Computed values

Sc3SbO7 (space group Cmcm, orthorhombic) by r2SCAN with spin–orbit coupling -> energy separation of the spin-split valence bands 0.00 meV, spin-splitting coefficient α_VB 0.00 eV Å, conduction-band spin splitting Δ_c 0.00 meV, spin-splitting coefficient α_CB 0.00 eV Å